Calculated properties

anatase (titanium(IV) oxide), Fe substitutional on Ti; r2SCAN with HSE06 band edges (remark: further charges may be stable); spectral width of the emission at T = 300 K (e⁻ capture, initial q = 0): 0.70 eV
ZrTiO4 (P2/c), Cl on O's site, site 4g at 0.24 0.08 0.59; r2SCAN with HSE06 band edges (remark: further charges may be stable); emission linewidth at 300 K for hole capture by the 0 charge state: 0.59 eV
rock-salt CaO (Fm-3m), Ce on Ca's site; r2SCAN with HSE06 band edges (remark: further charges may be stable); emission linewidth at 300 K for hole capture by the +1 charge state: 0.61 eV
MgTi2O10P2 (P2_1/c, #14), Al substitutional on Ti; r2SCAN with HSE06 band edges; spectral width of the emission at T = 300 K (e⁻ capture, initial q = 0): 0.84 eV
VZnAgO4 (I-4, #82), Mo substitutional on vanadium; r2SCAN with HSE06 band edges (remark: further charges may be stable); emission linewidth at 300 K for hole capture by the 0 charge state: 0.59 eV
perovskite calcium metastannate, vanadium substitutional on Sn; r2SCAN with HSE06 band edges; emission linewidth at 300 K for hole capture by the 0 charge state: 0.63 eV
4H-stannic sulfide, S vacancy defect, site 2a: 0 0 0.12; r2SCAN+rVV10 with HSE06 band edges (remark: further charges may be stable); emission linewidth at 300 K for hole capture by the +1 charge state: 0.45 eV
YRbS2 (R-3m, #166), Mg substitutional on Y; r2SCAN+rVV10 with HSE06 band edges; spectral width of the emission at T = 300 K (e⁻ capture, initial q = 0): 0.51 eV
Be2TeSe (I-42d, #122), F substitutional on Se; r2SCAN with HSE06 band edges; emission linewidth at 300 K for hole capture by the 0 charge state: 0.51 eV
moskvinite-(Y) (YNa2KSi6O15), N substitutional on O, 8h site at (0, 0.12, 0.41); r2SCAN with HSE06 band edges (remark: further charges may be stable); spectral width of the emission at T = 300 K (e⁻ capture, initial q = 0): 0.87 eV
CaSr3O4 (Cmmm, #65), N substitutional on O, 4h site at (0.26, 0, 0.5); r2SCAN with HSE06 band edges; emission linewidth at 300 K for hole capture by the -1 charge state: 0.56 eV
MgMoN2 (P63/mmc), N vacancy; r2SCAN with HSE06 band edges; emission linewidth at 300 K for hole capture by the -1 charge state: 0.26 eV